First-principles data

Task: estimate the r2SCAN result for Na2TlPTe4 (I-42m).
Answer: hole effective mass m_h* harmonically averaged over directions 0.695 mₑ

Task: estimate the PBEsol result for MgZn₃Se₃Te (#156).
Answer: hole effective mass m_h* harmonically averaged over directions 0.266 mₑ, Hill-averaged shear modulus G_H 21.92 GPa, Young's modulus (Voigt–Reuss–Hill average) 58.11 GPa, elastic tensor component C11 86.63 GPa and elastic tensor component C12 42.45 GPa

Q: What does revTPSS give for CaIn₂Te₄ (#97) ((001)-plane biaxial strain: -4.5%, cell clamped out of plane)?
A: The hole effective mass m_h* harmonically averaged over directions is 0.400 mₑ.

Task: estimate the r2SCAN result for Ag₃LaGa₂O₆ (#12) (remark: doubtful).
Answer: hole effective mass m_h* harmonically averaged over directions 1.486 mₑ

Task: estimate the PBEsol result for CdAlPSe (#160).
Answer: hole effective mass m_h* harmonically averaged over directions 0.280 mₑ, Hill-averaged shear modulus G_H 28.46 GPa, Young's modulus (Voigt–Reuss–Hill average) 74.95 GPa, elastic tensor component C11 108.0 GPa and elastic tensor component C12 45.28 GPa

Q: What does rev-vdW-DF2 give for ZrPtSSe3 (Cm)?
A: The hole effective mass m_h* harmonically averaged over directions is 0.769 mₑ.

Q: What does SCAN give for RbTaP₂O₈ (#12) (remark: doubtful)?
A: The hole effective mass m_h* harmonically averaged over directions is 3.505 mₑ.

Task: estimate the PBEsol result for ordered Mg₀.₂Cd₀.₈Te (#160).
Answer: hole effective mass m_h* harmonically averaged over directions 0.194 mₑ, Hill-averaged shear modulus G_H 13.57 GPa, Young's modulus (Voigt–Reuss–Hill average) 36.59 GPa, elastic tensor component C11 62.38 GPa and elastic tensor component C12 31.36 GPa

Task: estimate the r2SCAN+D3(BJ) result for Ag₂Bi₂O₂SSe (#99).
Answer: hole effective mass m_h* harmonically averaged over directions 0.468 mₑ

Q: What does r2SCAN+D3(BJ) give for SnHf₂S₂Se₄ (#5)?
A: The hole effective mass m_h* harmonically averaged over directions is 0.619 mₑ.

Task: estimate the r2SCAN result for AcLuSe₃ (#63).
Answer: hole effective mass m_h* harmonically averaged over directions 0.438 mₑ

Task: estimate the r2SCAN result for InAl3SbAs3 (P3m1) (-2% biaxial strain in the (0001) plane).
Answer: hole effective mass m_h* harmonically averaged over directions 0.256 mₑ, E_strained − E_unstrained 9.757 meV per atom and mean in-plane normal stress in the tension-positive convention -3.104 GPa

Task: estimate the HSE06+D3 result for As2Se3 (C2/m) (remark: doubtful).
Answer: hole effective mass m_h* harmonically averaged over directions 0.465 mₑ

Task: estimate the PBEsol result for Sr₂ZnNSb (#11).
Answer: hole effective mass m_h* harmonically averaged over directions 0.180 mₑ

Task: estimate the LDA result for Ca₄PBiCl₂ (#10).
Answer: hole effective mass m_h* harmonically averaged over directions 0.294 mₑ and highest zone-center phonon frequency of the computed cell 263.6 cm⁻¹

Task: estimate the rVV10 result for a 2D form of Mo₃S₃SeTe₂ (#8) (number of layers: 2).
Answer: hole effective mass m_h* harmonically averaged over directions 1.996 mₑ

Task: estimate the rVV10 result for Sb₄O₄SeS (#6).
Answer: hole effective mass m_h* harmonically averaged over directions 3.081 mₑ and highest zone-center phonon frequency of the computed cell 551.7 cm⁻¹

Q: What does r2SCAN give for B2 CsBr (biaxially strained by -2.4% in the (110) plane) (remark: doubtful)?
A: The hole effective mass m_h* harmonically averaged over directions is 1.185 mₑ.

Task: estimate the HSE06+D3(BJ) result for VOCl₂Br (#12) (remark: doubtful).
Answer: hole effective mass m_h* harmonically averaged over directions 1.193 mₑ

Task: estimate the PBEsol result for KAuSe (Cmcm).
Answer: hole effective mass m_h* harmonically averaged over directions 0.722 mₑ, Hill-averaged shear modulus G_H 7.12 GPa, Young's modulus (Voigt–Reuss–Hill average) 18.37 GPa, ν_VRH 0.290 and longitudinal wave velocity of the polycrystalline aggregate 2.008 km s⁻¹

Q: What does r2SCAN give for Al₇P₂As₂Sb₃ (#160)?
A: The hole effective mass m_h* harmonically averaged over directions is 0.302 mₑ.

Task: estimate the r2SCAN result for KMgTlF₄ (#107).
Answer: hole effective mass m_h* harmonically averaged over directions 1.112 mₑ

Q: What does PBEsol give for Ga₃InP₃Sb (#38) (remark: doubtful: the gap is so narrow that the bands may be inverted)?
A: The hole effective mass m_h* harmonically averaged over directions is 0.112 mₑ.

Q: What does PBEsol give for LaAuSe₂ (#7) (remark: doubtful)?
A: The hole effective mass m_h* harmonically averaged over directions is 0.823 mₑ.